{"compound": "Co₆NiPd", "space_group": "Pmm2", "method": "EAM (force field)", "cell volume V (8 atoms) [Å³]": 93.18}
{"compound": "CsKZrF6", "space_group": "P3m1", "method": "r²SCAN", "cell volume V [Å³]": 162.5, "number of formula units Z": 1}
{"compound": "SnMoO3", "space_group": "Pc", "method": "r2SCAN+rVV10", "cell volume V [Å³]": 1062, "number of atoms in the cell": 80}
{"compound": "Ag2Au2SnSb", "space_group": "P4mm", "method": "MACE-MPA-0 (machine-learned potential)", "cell volume V [Å³]": 127.4, "number of formula units Z": 1}